Computed values

monoclinic C10H12MnN2O8S2 [P21/c] was studied in r2SCAN+rVV10, where its energy of formation equals -0.57 eV/atom.
Within r2SCAN, W2MoAl [Ama2] is found to have a mean Bader basin volume (W) of 18.9 Å³, a mean Bader basin volume (Mo) of 16.4 Å³ and a mean Bader basin volume (Al) of 6.9 Å³.
monoclinic C6H12O4 [P2/c] was studied in r2SCAN+rVV10, where its hole mass (at 12° from the normal to the ab plane) equals 7.8 m_e and its hole mass (at 12° from a) equals 29 m_e.
Within HSE06, orthorhombic PdTe2 (palladium ditelluride) [Pnnm] is found to have a calculated band gap of 0.00 eV. In experiments on PdTe2 (C6, P-3m1), the band gap is 0 eV (a metal, no gap).
monoclinic BiLu2AsO8 [C2] (-1.2% isotropic strain within the (001) plane) was studied in r2SCAN+rVV10, where its energy relative to the unstrained cell equals 2.836 meV/atom and its mean in-plane stress, positive in tension equals -3.250 GPa.
Within r2SCAN and r2SCAN+rVV10, rhombohedral BiAg3Te3 [R-3] is found to have an electronic permittivity of 20.1, an ionic permittivity of 46.1, a refractive index of 4.48, a birefringence of 0.233, a reflectance below the gap of 0.403 and an electronic polarisability of 40.2 Å³ per formula unit.
Within HSE06, orthorhombic LaSeO [Cmce] (with the lattice vectors of LaSO) is found to have an onset of strong absorption (10 per μm) of 2.911 eV, a reflectance at 589 nm of 22.70 %, a refractive index at 589 nm of 2.820, an extinction coefficient at 589 nm of 0.000, a refractive index at 193 nm of 2.387 and an extinction coefficient at 193 nm of 1.178.
Within r2SCAN+rVV10, fcc Ag(100)/zircon-type HfSiO4(110) is found to have a shortest distance across of 2.38 Å and an interface dipole of 0.0442 eV.
a crystalline Ta3AlN4 gate on a-HfO2, with 2 interfacial O atoms per nm² was studied in r2SCAN with HSE06 band edges (remark: a learned potential made the glass; doubtful), where its hole barrier equals 3.729 eV.
Mo3WN2 [Pmm2] (+1% uniaxial strain along [001]) was studied in r2SCAN, where its volume equals 12.0 Å³/atom.
Within r2SCAN+rVV10 with HSE06 band edges, the cubic TmAu(110)/InSe(0001) (P-6m2) interface (remark: this method failed a lab check: a barrier's change between two metals on one substrate; 4f levels left out) is found to have an electron barrier of 0.95 eV and a hole barrier of 0.15 eV.
tetragonal TiGaMgO4 [P4122] was studied in r2SCAN+U, where its net moment equals 0.00 μB/atom.